Computed values

| Compound | Space group | Case | Theory | Remark | Result |
|---|---|---|---|---|---|
| Fe₇Co | Cmmm | - | r2SCAN | - | μ0M 2.56 T; spin polarisation at the Fermi level -60 % |
| Na2V3SeS6 | Amm2 | - | r2SCAN | - | hull distance 39 meV atom⁻¹; cohesive energy 4.16 eV/atom; crystallographic density Dx 3.57 g/cm^3 |
| Sr₁₀Al₂ClF₂₅ | Fd3̄m | - | HSE06 | - | theoretical band-gap energy 8.3 eV |
| TiTaWAl | P4mm | (110) surface, 6.9 Å film | r2SCAN+SOC | - | D(E) averaged from about 0.2 eV below to about 0.2 eV above EF 0.828 states/eV per atom |
| ScInAl2N4 | R-3m | - | PET-OMat-S+D3(BJ) (machine-learned potential) | - | G_VRH 145.8 GPa; E_VRH 355.6 GPa; elastic constant C11 434.4 GPa; elastic constant C12 134.7 GPa; elastic constant C13 76.49 GPa; elastic constant C33 456.8 GPa |
| TiSe | P-6m2 | - | r2SCAN | metallic, and in good metals electrons carry most of the heat | K/G 1.44; vl 6.21 km s⁻¹; speed of sound (transverse waves) 3.73 km s⁻¹; mean acoustic wave velocity 4.13 km s⁻¹; ΘD 477 K; glass limit of κ_lat 1.1 W/(m K) |
| NaGdZn₆Ni₁₂O₃₂ | Cm | - | HSE06 | - | crystallographic density Dx 5.73 g/cm^3; ΔE vs. competing phases 203 meV atom⁻¹ |
| Sr₃In₃Ga₂ | Cmcm | - | r2SCAN | - | intensity reflection coefficient at 450 nm 61 %; intensity reflection coefficient at 550 nm 59 %; intensity reflection coefficient at 633 nm 56 %; intensity reflection coefficient at 650 nm 56 % |
| LaY6Sc | P4/mmm | - | r2SCAN | - | C11 51.3 GPa; C12 25.8 GPa; C13 31.1 GPa; C33 55.8 GPa; C44 37.5 GPa; C66 32.5 GPa |
| Li₂WO₃(TeO₃) | P2₁/c | on the r2SCAN structure | HSE06 with spin-orbit coupling | - | theoretical direct gap Eg^dir 4.83 eV |
| La₂Rh₄Bi₃ | Cmce | - | r2SCAN | - | resistivity–mean free path product along the worst axis 32.0 ×10⁻¹⁶ Ω m² |
| ordered LiTa₀.₇₅Nb₀.₂₅O₃ | R3 | Ta(4f) photoemission peak, reference: tantalum, in space group 229 | r2SCAN | - | EB referred to the valence-band maximum (VBM) 23.18 eV; ΔBE 1.58 eV; initial-state contribution to the core-level shift -0.30 eV; screening contribution to ΔEB 1.87 eV |